First-principles data

Within r2SCAN+U, CaMn6SiO12 in I41/acd is found to have an opposite-spin valence band edge below the VBM of 1.22 eV and an energy of the other spin channel's band edge above the conduction band minimum of 1.78 eV.

MnV2SbO8 in Cmmm was studied in r2SCAN+U, where its opposite-spin valence band edge below the VBM equals 1.07 eV and its energy of the other spin channel's band edge above the conduction band minimum equals 1.31 eV.

cesium rubidium plutonium chloride (CsRb2PuCl5) in Immm was studied in r2SCAN+U, where its opposite-spin valence band edge below the VBM equals 5.05 eV and its energy of the other spin channel's band edge above the conduction band minimum equals 0.11 eV.

Within r2SCAN+rVV10, RbNaPaBr6 in P-31c is found to have an opposite-spin valence band edge below the VBM of 2.46 eV and an energy of the other spin channel's band edge above the conduction band minimum of 0.42 eV.

Within r2SCAN+U, VSb3(PO4)4 in Pm is found to have an opposite-spin valence band edge below the VBM of 0.01 eV and an energy of the other spin channel's band edge above the conduction band minimum of 1.23 eV.

CrSb3(PO4)6 in R3 was studied in r2SCAN+U, where its opposite-spin valence band edge below the VBM equals 1.04 eV and its energy of the other spin channel's band edge above the conduction band minimum equals 0.00 eV.

cesium ruthenium fluoride (Cs3RuF6) in C2/m was studied in r²SCAN, where its opposite-spin valence band edge below the VBM equals 0.43 eV and its energy of the other spin channel's band edge above the conduction band minimum equals 1.53 eV.

Within r2SCAN+U, calcium titanium fluoride (CaTiF5) in C2/c is found to have an opposite-spin valence band edge below the VBM of 4.16 eV and an energy of the other spin channel's band edge above the conduction band minimum of 0.67 eV.

Within r2SCAN+U, calcium manganese iron fluoride (CaMnFeF6) in P42nm is found to have an opposite-spin valence band edge below the VBM of 2.05 eV and an energy of the other spin channel's band edge above the conduction band minimum of 0.15 eV.

cesium sodium plutonium chloride (Cs3Na2PuCl9) in P-3m1 was studied in r2SCAN+U, where its opposite-spin valence band edge below the VBM equals 0.00 eV and its energy of the other spin channel's band edge above the conduction band minimum equals 1.10 eV.

V3O4F2 in C2/m was studied in r2SCAN+U, where its opposite-spin valence band edge below the VBM equals 0.41 eV and its energy of the other spin channel's band edge above the conduction band minimum equals 0.43 eV.

Within r2SCAN+U, Na2Co5Mo4O16Cl4 in P-1 is found to have an opposite-spin valence band edge below the VBM of 0.28 eV and an energy of the other spin channel's band edge above the conduction band minimum of 0.10 eV.